Computed values

| Formula | Symmetry | Theory | Remark | Result |
|---|---|---|---|---|
| cubic TiN(100) contact on cubic CdF₂(110), fit 2 | - | r2SCAN+rVV10 with HSE06 band edges | this method failed a lab check: a barrier's change between two metals on one substrate | Schottky barrier Φn 0.0308 eV; Schottky barrier Φp 5.19 eV |
| Hf5Si3 on Si(001), with segregated Te | - | DFT-r2SCAN | - | specific interface energy γi 0.93 J/m^2 |
| Sc₃CoIrSn | #139 | DFT-PBEsol | - | Sc₃Ir₂Sn–Sc₃Co₂Sn mixing energy (P4/mmm endmembers as reference) -8.093 meV/atom; polycrystalline Poisson's ratio ν (Hill average) 0.307; polycrystalline P-wave velocity 4.564 km/s; polycrystalline shear wave velocity 2.407 km/s; elastic-constant Debye temperature TD 306.9 K |
| ZnInAlTeSe3 | P1 | r2SCAN+rVV10 | - | hull distance 33 meV/atom; cohesion energy 3.43 eV per atom; crystal density 5.05 g/cc; ΔEf with SOC -0.754 eV per atom |